{"formula": "Sc5TiN6", "sg": "C2/m", "case": "(131) surface", "xc": "DFT-r2SCAN", "remark": "on (131), N next to Sc, H to N and Sc", "energy barrier for NH3 dissociation from the molecularly adsorbed state (r²SCAN) [eV]": 0.60, "transition-state energy ETS for dissociative adsorption of NH3 (r²SCAN) [eV]": -0.062}